Computed values

crystal & symmetry & theory & remark & result \\
\hline
Sc$_{2}$CuZn & #123 & r²SCAN & - & distance to the convex hull 3 meV atom⁻¹; cohesive energy (E$_{coh}$) 3.69 eV/atom; density of states at the Fermi level 0.65 per eV per atom; unrenormalized Sommerfeld coefficient γ$_{0}$ 6.16 mJ/(mol K²); ρ 5.13 g cm⁻³ \\
CaMgAg$_{2}$Ga$_{2}$ & #164 & r²SCAN & - & distance to the convex hull 68 meV atom⁻¹; cohesive energy (E$_{coh}$) 2.85 eV/atom; density of states at the Fermi level 0.37 per eV per atom; unrenormalized Sommerfeld coefficient γ$_{0}$ 5.16 mJ/(mol K²); ρ 5.66 g cm⁻³ \\
SrPd$_{3}$Si$_{2}$ & #74 & r²SCAN & - & distance to the convex hull 0.0 meV atom⁻¹; cohesive energy (E$_{coh}$) 4.69 eV/atom; density of states at the Fermi level 0.48 per eV per atom; unrenormalized Sommerfeld coefficient γ$_{0}$ 6.72 mJ/(mol K²); ρ 7.32 g cm⁻³ \\
Au$_{8}$AlSn$_{2}$ & #12 & r²SCAN & - & distance to the convex hull 63 meV atom⁻¹; cohesive energy (E$_{coh}$) 3.49 eV/atom; density of states at the Fermi level 0.35 per eV per atom; unrenormalized Sommerfeld coefficient γ$_{0}$ 9.2 mJ/(mol K²); ρ 14.08 g cm⁻³; E$_{form}$ (SOC) -0.083 eV/atom \\
ErPt$_{2}$Si$_{2}$ & #129 & r²SCAN & 4f levels left out & distance to the convex hull 0.0 meV atom⁻¹; density of states at the Fermi level 0.43 per eV per atom; unrenormalized Sommerfeld coefficient γ$_{0}$ 5.10 mJ/(mol K²); ρ 12.05 g cm⁻³; E$_{form}$ (SOC) -1.121 eV/atom \\
Sc$_{4}$SiTe & #15 & r²SCAN & - & distance to the convex hull 120 meV atom⁻¹; cohesive energy (E$_{coh}$) 4.56 eV/atom; density of states at the Fermi level 0.54 per eV per atom; unrenormalized Sommerfeld coefficient γ$_{0}$ 7.56 mJ/(mol K²); ρ 4.29 g cm⁻³; E$_{form}$ (SOC) -0.711 eV/atom \\
RhIr & #123 & r²SCAN & - & distance to the convex hull 14 meV atom⁻¹; cohesive energy (E$_{coh}$) 6.30 eV/atom; density of states at the Fermi level 1.06 per eV per atom; unrenormalized Sommerfeld coefficient γ$_{0}$ 5.00 mJ/(mol K²); ρ 17.57 g cm⁻³; E$_{form}$ (SOC) -0.026 eV/atom \\
SrBi$_{2}$ScO$_{6}$ & #146 & r²SCAN & - & distance to the convex hull 129 meV atom⁻¹; cohesive energy (E$_{coh}$) 4.92 eV/atom; density of states at the Fermi level 0.06 per eV per atom; unrenormalized Sommerfeld coefficient γ$_{0}$ 1.4 mJ/(mol K²); ρ 7.09 g cm⁻³; E$_{form}$ (SOC) -2.076 eV/atom \\
Sr2Ir3AuSb4 & P-4m2 & r²SCAN & - & distance to the convex hull 107 meV atom⁻¹; cohesive energy (E$_{coh}$) 4.42 eV/atom; density of states at the Fermi level 0.45 per eV per atom; unrenormalized Sommerfeld coefficient γ$_{0}$ 10.6 mJ/(mol K²); ρ 10.4 g cm⁻³; E$_{form}$ (SOC) -0.556 eV/atom \\
Zn6Ga8Al & P-31m & r²SCAN & - & distance to the convex hull 128 meV atom⁻¹; cohesive energy (E$_{coh}$) 2.21 eV/atom; density of states at the Fermi level 0.31 per eV per atom; unrenormalized Sommerfeld coefficient γ$_{0}$ 11.1 mJ/(mol K²); ρ 6.11 g cm⁻³ \\
Ce$_{2}$Mn$_{2}$C$_{3}$ & #12 & r²SCAN & - & distance to the convex hull 19 meV atom⁻¹; cohesive energy (E$_{coh}$) 5.59 eV/atom; density of states at the Fermi level 0.50 per eV per atom; unrenormalized Sommerfeld coefficient γ$_{0}$ 8.19 mJ/(mol K²); ρ 7.31 g cm⁻³ \\
La3MnGa3 & C2/m & r²SCAN & - & distance to the convex hull 19 meV atom⁻¹; cohesive energy (E$_{coh}$) 3.94 eV/atom; density of states at the Fermi level 0.66 per eV per atom; unrenormalized Sommerfeld coefficient γ$_{0}$ 10.85 mJ/(mol K²); ρ 6.25 g cm⁻³ \\
Ni5CuZn3 & P-62m & r²SCAN & - & distance to the convex hull 91 meV atom⁻¹; cohesive energy (E$_{coh}$) 3.59 eV/atom; density of states at the Fermi level 0.65 per eV per atom; unrenormalized Sommerfeld coefficient γ$_{0}$ 13.68 mJ/(mol K²); ρ 8.94 g cm⁻³ \\
Ni$_{2}$ZnAl & #225 & r²SCAN & - & distance to the convex hull 7 meV atom⁻¹; cohesive energy (E$_{coh}$) 4.05 eV/atom; density of states at the Fermi level 0.50 per eV per atom; unrenormalized Sommerfeld coefficient γ$_{0}$ 4.68 mJ/(mol K²); ρ 7.47 g cm⁻³ \\
Pd$_{6}$Al$_{2}$B & #225 & r²SCAN & - & distance to the convex hull 68 meV atom⁻¹; cohesive energy (E$_{coh}$) 4.80 eV/atom; density of states at the Fermi level 0.38 per eV per atom; unrenormalized Sommerfeld coefficient γ$_{0}$ 8.01 mJ/(mol K²); ρ 9.26 g cm⁻³ \\
La$_{2}$Pd$_{6}$P & #166 & r²SCAN & - & distance to the convex hull 28 meV atom⁻¹; cohesive energy (E$_{coh}$) 4.87 eV/atom; density of states at the Fermi level 0.56 per eV per atom; unrenormalized Sommerfeld coefficient γ$_{0}$ 11.88 mJ/(mol K²); ρ 9.43 g cm⁻³ \\